Computed values

* SrMgPt2In (I-4m2): DFT-r2SCAN E_form -0.86 eV atom⁻¹